LiSbO3 (lithium antimonate) (R3c), (11-20) slab, against: InP by HSE06, as a correction to r2SCAN+rVV10 (remark: about 1.4 eV less on a face of like energy) → surface ionisation energy by HSE06 9.45 eV, surface electron affinity by HSE06 5.65 eV
CsPr2Te2I3 (Cmcm), (010) surface, against: GaAs by HSE06, as a correction to r2SCAN (remark: 4f levels left out) → surface ionisation energy by HSE06 5.48 eV, surface electron affinity by HSE06 2.85 eV
stannite Cu2CdSiTe4 (I-42m), (001) surface by HSE06, as a correction to r2SCAN+rVV10 → surface ionisation energy by HSE06 4.94 eV, surface electron affinity by HSE06 at the most stable face 3.52 eV
PbFeO(BO3) (Pnma), (101) slab by HSE06, as a correction to r2SCAN+rVV10 → surface ionisation energy by HSE06 6.88 eV, surface electron affinity by HSE06 at the most stable face 3.36 eV
As2Se3 (arsenic selenide) (Pnma), (100) slab by HSE06, as a correction to r2SCAN+rVV10 → surface ionisation energy by HSE06 5.25 eV, surface electron affinity by HSE06 4.06 eV
HgBeTe2(110) (I-42d), against: CdTe by HSE06, as a correction to r2SCAN+rVV10 → surface ionisation energy by HSE06 5.41 eV, surface electron affinity by HSE06 3.52 eV
rock salt strontium polonide(100) by HSE06, as a correction to r2SCAN+rVV10 → surface ionisation energy by HSE06 4.63 eV, surface electron affinity by HSE06 at the most stable face 2.56 eV